| Compound | Symmetry | Case | Theory | Result |
|---|---|---|---|---|
| Ge$_4$SiO$_4$Se$_6$ | I$\bar{4}$ | - | DFT-r2SCAN | crystallographic density D$_x$ 3.30 g/cm3; energy of cohesion 4.22 eV/atom |
| TiNbMoCu | F$\bar{4}$3m | - | HSEsol | DOS within ~0.2 eV of E$_F$ 0.740 states/eV per atom; mean carrier speed at the Fermi energy 4.216 10⁵ m/s |
| Ba$_3$Fe$_2$ZrO$_8$ | P$\bar{3}$m1 | - | DFT-HSE06 | calculated band gap 4.10 eV |
| Si$_2$(CN$_2$)N$_2$ | Aea2 | substitutional Cu impurity at the C site ($\mathrm{Cu_{C}}$) | r²SCAN with HSE06 band edges | acceptor level (-/0) above E$_v$ 2.18 eV; acceptor level (-/0) below E$_c$ 3.59 eV; double acceptor level (2-/-) above E$_v$ 3.67 eV; double acceptor level (2-/-) below E$_c$ 2.10 eV |